anatase TiO2 was studied in DFT (LDA), where its cell volume V (12 atoms) equals 133.0 Å³.

AgCuCdSiSe4 (space group I-4) was studied in SCAN+rVV10, where its cell volume V equals 376.3 Å³ and its number of formula units Z equals 2.

Within PET-OMat-S (machine-learned potential), Lu3Cu3SeS5 (space group P31m) is found to have a unit cell volume (12 atoms) of 241.0 Å³ and a volume per atom of 20.08 Å³.

CoInAl2 intermetallic (space group Cmcm) was studied in MACE-MPA-0 (machine-learned potential) (remark: doubtful: it relaxed to a cell whose proportions differ from the given one's by over 8%), where its conventional cell volume (Z = 4) equals 255.3 Å³.